Simulation summary

compound & symmetry & method & result \\
\hline
Au$_4$Y$_3$La & R$\bar{3}$m, No. 166 & DFT-r2SCAN & 5d orbital population per Au atom (occupied states) 9.6; centre of gravity of the occupied Au 5d states with respect to the Fermi energy -5.00 eV \\
Sr$_6$Si$_2$ON & Fm$\bar{3}$m, No. 225 & r2SCAN+rVV10 & 3p orbital population per Si atom (occupied states) 4.1; centre of gravity of the occupied Si 3p states with respect to the Fermi energy -0.56 eV; 2p orbital population per O atom (occupied states) 5.4; centre of gravity of the occupied O 2p states with respect to the Fermi energy -3.38 eV; 2p orbital population per N atom (occupied states) 4.9; centre of gravity of the occupied N 2p states with respect to the Fermi energy -1.06 eV \\
Y3Cu6Sn5 & Immm & DFT-r2SCAN & 5p orbital population per Sn atom (occupied states) 3.2; centre of gravity of the occupied Sn 5p states with respect to the Fermi energy -3.15 eV \\
Rh$_2$Eu$_3$B$_2$N$_3$ & I4/mmm, No. 139 & DFT-r2SCAN & 5d orbital population per Eu atom (occupied states) 1.3; centre of gravity of the occupied Eu 5d states with respect to the Fermi energy -2.67 eV; 4f orbital population per Eu atom (occupied states) 6.6; centre of gravity of the occupied Eu 4f states with respect to the Fermi energy -0.48 eV; 4d orbital population per Rh atom (occupied states) 8.2; centre of gravity of the occupied Rh 4d states with respect to the Fermi energy -2.64 eV \\
PuRhPdAu & Pmmm & DFT-r2SCAN & 4d orbital population per Pd atom (occupied states) 9.3; centre of gravity of the occupied Pd 4d states with respect to the Fermi energy -2.91 eV; 5d orbital population per Au atom (occupied states) 9.5; centre of gravity of the occupied Au 5d states with respect to the Fermi energy -4.74 eV \\
Pd$_6$MnMg$_2$ & P4$_2$/mnm, No. 136 & DFT-r2SCAN & 3d orbital population per Mn atom (occupied states) 5.5; centre of gravity of the occupied Mn 3d states with respect to the Fermi energy -3.09 eV; 4d orbital population per Pd atom (occupied states) 9.5; centre of gravity of the occupied Pd 4d states with respect to the Fermi energy -2.74 eV \\
NaBrCl$_3$ & P1, No. 1 & r2SCAN+rVV10 & 4p orbital population per Br atom (occupied states) 4.9; occupied Br 4p band center relative to the valence band maximum -2.30 eV; 3p orbital population per Cl atom (occupied states) 5.3; occupied Cl 3p band center relative to the valence band maximum -2.24 eV \\
MnLa$_6$Te$_2$ & P$\bar{6}$2m, No. 189 & r2SCAN+rVV10 & 5d orbital population per La atom (occupied states) 2.4; centre of gravity of the occupied La 5d states with respect to the Fermi energy -1.45 eV; 4f orbital population per La atom (occupied states) 0.1; centre of gravity of the occupied La 4f states with respect to the Fermi energy -1.19 eV; 3d orbital population per Mn atom (occupied states) 5.4; centre of gravity of the occupied Mn 3d states with respect to the Fermi energy -3.20 eV \\
GaNiEr & Pnma, No. 62 & DFT-r2SCAN & 5d orbital population per Er atom (occupied states) 2.2; centre of gravity of the occupied Er 5d states with respect to the Fermi energy -2.52 eV; 3d orbital population per Ni atom (occupied states) 8.8; centre of gravity of the occupied Ni 3d states with respect to the Fermi energy -1.90 eV; 4s orbital population per Ga atom (occupied states) 1.2; centre of gravity of the occupied Ga 4s states with respect to the Fermi energy -6.76 eV \\
In$_2$Pd$_8$V & C2/m, No. 12 & DFT-r2SCAN & 3d orbital population per V atom (occupied states) 3.6; centre of gravity of the occupied V 3d states with respect to the Fermi energy -1.83 eV; 4d orbital population per Pd atom (occupied states) 9.3; centre of gravity of the occupied Pd 4d states with respect to the Fermi energy -2.82 eV; 5s orbital population per In atom (occupied states) 1.1; centre of gravity of the occupied In 5s states with respect to the Fermi energy -6.40 eV \\
SnGaIn$_4$ & P4/mmm, No. 123 & DFT-r2SCAN & 5s orbital population per In atom (occupied states) 1.3; centre of gravity of the occupied In 5s states with respect to the Fermi energy -4.54 eV; 5p orbital population per In atom (occupied states) 1.7; centre of gravity of the occupied In 5p states with respect to the Fermi energy -3.86 eV; 4s orbital population per Ga atom (occupied states) 1.4; centre of gravity of the occupied Ga 4s states with respect to the Fermi energy -5.03 eV \\
C18H10Cl2O2S2 & P-1 & r2SCAN+rVV10 & 3p orbital population per S atom (occupied states) 3.8; occupied S 3p band center relative to the valence band maximum -3.57 eV; 3p orbital population per Cl atom (occupied states) 5.0; occupied Cl 3p band center relative to the valence band maximum -3.88 eV \\
MgAgRbSe$_2$ & Cmme, No. 67 & r2SCAN+rVV10 & 4p orbital population per Rb atom (occupied states) 6.0; occupied Rb 4p band center relative to the valence band maximum -10.92 eV; 4d orbital population per Ag atom (occupied states) 9.8; occupied Ag 4d band center relative to the valence band maximum -3.53 eV; 4p orbital population per Se atom (occupied states) 5.2; occupied Se 4p band center relative to the valence band maximum -1.88 eV \\
Mn$_3$Cu$_2$CsTe$_6$ & C2/m, No. 12 & r2SCAN+rVV10 & 5s orbital population per Te atom (occupied states) 1.9; centre of gravity of the occupied Te 5s states with respect to the Fermi energy -11.45 eV; 5p orbital population per Te atom (occupied states) 4.7; centre of gravity of the occupied Te 5p states with respect to the Fermi energy -2.96 eV \\
GaRuNiV & F$\bar{4}$3m, No. 216 & DFT-r2SCAN & 3d orbital population per V atom (occupied states) 3.8; centre of gravity of the occupied V 3d states with respect to the Fermi energy -2.30 eV; 3d orbital population per Ni atom (occupied states) 8.8; centre of gravity of the occupied Ni 3d states with respect to the Fermi energy -2.73 eV; 4d orbital population per Ru atom (occupied states) 7.5; centre of gravity of the occupied Ru 4d states with respect to the Fermi energy -2.94 eV \\
triclinic CuMg$_2$TeO$_6$ & P1 & r2SCAN+U & 3d orbital population per Cu atom (occupied states) 9.2; occupied Cu 3d band center relative to the valence band maximum -3.14 eV; 5s orbital population per Te atom (occupied states) 0.7; occupied Te 5s band center relative to the valence band maximum -9.48 eV; 5p orbital population per Te atom (occupied states) 1.2; occupied Te 5p band center relative to the valence band maximum -5.46 eV \\